baddeleyite (zirconium oxide), complex formed by H at an interstitial site and Hf substituting for Zr | HSE06 (remark: shallow levels aren't counted) | q_max (most positive stable charge): 1 e | lowest stable charge state: -1 e
HfPd2Mn in I4/mmm | PBEsol (remark: doubtful: differences from other cells or methods may come from unequal k-meshes, smearings or other settings) | lowest zone-center optical phonon frequency (negative if imaginary): 137.3 1/cm
Sr3InTi2O9 in P-3m1 | r2SCAN | g(EF): 0.31 per eV per atom
Tl2Hg3S4(0 0 1) slab in C2/c, outermost layer Tl, subsurface S | r2SCAN+rVV10 | perpendicular relaxation of the outermost thallium atoms away from the slab's central plane: -0.03 angstrom
Cd2GeP4 in Pnma, neutral Cd vacancy, Cd-rich | r2SCAN | formation enthalpy: 1.90 eV
Ba12Pt5As in C2/m | r2SCAN+rVV10 | principal component of the electric field gradient at the arsenic site: 1.45 ×10²¹ V/m² | asymmetry parameter η of the As EFG tensor: 0.11 | magnitude of the As quadrupole coupling constant: 10.9 MHz | highest-frequency As NQR line: 5.46 MHz
YAlTeO6 in P312 | HSE06 | calculated smallest direct gap: 5.78 eV | calculated Eg^SOC: 5.50 eV
Sc2CoAg in P4/mmm | r2SCAN | 450 nm reflectance: 43 % | 550 nm reflectance: 44 % | 633 nm reflectance: 47 % | 650 nm reflectance: 46 %
Sr7CdGa16Te16Se16 in P2 | HSEsol | formation enthalpy: -0.96 eV per atom
InAlSe2 in P4/mmm | revTPSS | mean density of states in a window of roughly ±0.2 eV centred on EF: 0.451 states/eV per atom | average electron speed at the Fermi level: 8.166 10⁵ m/s
Y2MgPd2 in Immm | r2SCAN | 450 nm reflectance: 37 % | 550 nm reflectance: 55 % | 633 nm reflectance: 62 % | 650 nm reflectance: 62 %
NaLiAg2HfS4 in P-42m | PBEsol | calculated band gap Eg: 1.72 eV
tetragonal calcium wolframate | r2SCAN | average on-site force constant of Ca: 107 N/m | average on-site force constant of W: 993 N/m | average on-site force constant of O: 271 N/m
Hf2Co6B in Fm-3m | WC | formation enthalpy: -0.46 eV per atom
Na2TmSbS4 in P2/m | r2SCAN (remark: 4f levels left out) | convex hull distance ΔE_hull: 29 meV atom⁻¹ | density ρ: 4.31 g/cm³ | formation energy E_f calculated with spin–orbit coupling (SOC): -1.446 eV per atom
NaLaZr2O6 in R3, using the NaLaTi2O6 cell parameters | r2SCAN | reciprocal of the direction-averaged inverse hole effective mass: 1.792 m0
Pr2BiN in P4/nmm | r2SCAN+rVV10 (remark: metallic, and in good metals electrons carry most of the heat) | Pugh's ratio B/G: 2.77 | longitudinal acoustic velocity: 3.55 km s⁻¹ | transverse speed of sound: 1.75 km s⁻¹ | average elastic wave velocity vm: 1.97 km s⁻¹ | Debye temp.: 196 K | amorphous limit of the lattice thermal conductivity: 0.44 W m-1 K-1
VSBr in P21/m | r2SCAN+rVV10 | average volume of vanadium atoms by Bader partitioning: 9.9 Å^3 | average volume of sulfur atoms by Bader partitioning: 26.3 Å^3 | average volume of bromine atoms by Bader partitioning: 29.0 Å^3
K3Bi3US8 in R-3m | r2SCAN+rVV10 | convex hull distance ΔE_hull: 9 meV atom⁻¹ | atomisation energy per atom: 3.85 eV per atom | density ρ: 4.82 g/cm³ | formation energy E_f calculated with spin–orbit coupling (SOC): -1.040 eV per atom
Mg2Al2Te5 in P-3m1 | r2SCAN+rVV10 | electron occupation of the 3p subshell per aluminum atom: 1.8 | electron occupation of the 5s subshell per tellurium atom: 1.8 | mean energy of the filled tellurium 5s states measured from the valence band edge: -11.09 eV | electron occupation of the 5p subshell per tellurium atom: 4.8 | mean energy of the filled tellurium 5p states measured from the valence band edge: -2.53 eV
Cs2U3PuO12 in R-3m | r2SCAN | magnetic moment: 0.22 μ_B/atom
Rh3Al3Si in R-3m | HSE06 | calculated band gap Eg: 0.00 eV
Sr2Ge3Si in Fmmm | r2SCAN | reflection dip wavelength λ_dip: 520 nm | reflectivity at the dip wavelength: 40 %
CuNi3Se4 in P-4m2 | r2SCAN | g(EF): 0.82 per eV per atom
SrCaPo2 in R-3m | r2SCAN+rVV10 | mh (∥ ab): 0.58 m0 | effective mass of holes in the c direction: 0.55 m0
Rb2K3PuO6 in C2/m | r2SCAN | effective DOS Nv (T = 300 K): 6e+20 per cm³ | valence-band separation Ev1 − Ev2 within the VBM spin channel: 0.00 eV | energy distance to the opposite-spin VBM: 0.08 eV
KZn2(BO3)Cl2 in R32 | r2SCAN (remark: signs depend on the cell's orientation) | piezoelectric matrix element d11 (strain-charge form): 2.5 pC/N | piezoelectric matrix element d14 (strain-charge form): -5.6 pC/N
YInCu2Te4 in P2/m | r2SCAN+D3(BJ)-ATM (remark: doubtful: the gap is so narrow that the bands may be crossed or inverted) | calculated smallest direct gap: 0.155 eV
TiW3 in Fm-3m, (110) surface, 6.7 Å film | r2SCAN+SOC | calculated band gap Eg: 0.00 eV
Ti2MoIr in Fm-3m | LDA | mean density of states in a window of roughly ±0.2 eV centred on EF: 0.790 states/eV per atom | average electron speed at the Fermi level: 4.115 10⁵ m/s
Nb4Co2C in Fd-3m | r2SCAN | calculated band gap Eg: 0.00 eV
La5Bi3 in P63/mcm | r2SCAN+rVV10 | total spin magnetization with SOC: 1.69 μB per formula unit